First-principles data

Q: What does PET-OMat-S (machine-learned potential) give for sodium aluminum germanide (NaAlGe) [P4/nmm, No. 129]?
A: The unit cell volume (Z = 2) is 130.6 Å³.

Task: estimate the r²SCAN result for the Y-Rh-Ga compound Y2Rh3Ga9 [Cmcm, No. 63].
Answer: unit cell volume 921.8 Å³ and number of formula units Z 4

Q: What does optB86b-vdW give for Ca4Bi2Te3Br2 [P-3m1, No. 164]?
A: The unit cell volume (Z = 1) is 368.9 Å³.

Task: estimate the HSE06+D3 result for C4H5O2N3 [P1, No. 1].
Answer: unit cell volume (Z = 1) 128.4 Å³

Q: What does mBEEF give for Zn2GeSiSb2As2 [C2, No. 5]?
A: The unit cell volume (16 atoms) is 400.2 Å³.

Task: estimate the r2SCAN+rVV10 result for Mg4Te3Se [P-4m2, No. 115].
Answer: unit cell volume (8 atoms) 251.6 Å³

Q: What does r2SCAN+D3 give for barium gallium hydride (BaGa2H2) [P-3m1, No. 164]?
A: The unit cell volume (Z = 1) is 85.75 Å³ and the volume per atom is 17.15 Å³.

Task: estimate the DFT-LDA result for Hg3NI3 [Pm, No. 6].
Answer: unit cell volume (7 atoms) 202.3 Å³

Task: estimate the GGA-PBEsol result for rock-salt ZnO.
Answer: unit cell volume (Z = 4) 77.67 Å³ and volume per atom 9.709 Å³

Task: estimate the r2SCAN+rVV10 result for Ag2Zn3SiAs4 [Pbca, No. 61].
Answer: unit cell volume (Z = 8) 1590 Å³ and volume per atom 19.88 Å³

Q: What does HSE give for the Au-Cu-Ag compound AuCu4Ag [F-43m, No. 216]?
A: The unit cell volume (Z = 4) is 334.5 Å³.

Task: estimate the GGA-PBEsol result for Ca4NBiTe [Cmcm, No. 63].
Answer: unit cell volume (28 atoms) 721.5 Å³

Q: What does r²SCAN give for PrSbO4 [P21/c, No. 14]?
A: The unit cell volume (24 atoms) is 345.8 Å³.

Task: estimate the GGA-PBE result for the Pb-Al compound PbAl [R-3m, No. 166].
Answer: unit cell volume (hexagonal axes, Z = 3) 153.9 Å³ and volume per atom 25.65 Å³

Task: estimate the HSEsol result for AgZnSi3P5 [P1, No. 1].
Answer: unit cell volume 188.2 Å³ and number of atoms in the cell 10

Q: What does GGA-PBEsol give for KCl2F [P4/mmm]?
A: The unit cell volume is 96.09 Å³ and the number of formula units Z is 1.